DFT results

* MgV₂O₆ [P-3]: r²SCAN unit cell volume (9 atoms) 93.06 Å³, volume per atom 10.34 Å³
* Ge2BiSbSe5 [Cm]: GGA-PBEsol unit cell volume (Z = 2) 465.3 Å³
* SnGeBi₂Te₅ [P1]: PET-OMAD-S (machine-learned potential) unit cell volume 290.7 Å³, number of formula units Z 1, volume per atom 32.30 Å³
* Hf₅Se₈ [C2/m]: r²SCAN unit cell volume (26 atoms) 608.5 Å³
* MgZnO₂ [P3m1]: rigid-ion Morse (force field) unit cell volume 94.75 Å³, number of formula units Z 2, volume per atom 11.84 Å³
* K₂AlInTe₄ [I-42m]: GGA-PBEsol unit cell volume (16 atoms) 517.4 Å³
* AgAlS₂ [P3m1]: B3LYP unit cell volume 77.13 Å³, number of formula units Z 1, volume per atom 19.28 Å³
* HfMo2S8 [P-3m1]: rev-vdW-DF2 (remark: doubtful: it relaxed to a cell whose proportions differ from the given one's by over 8%) unit cell volume 272.4 Å³, number of atoms in the cell 11, volume per atom 24.76 Å³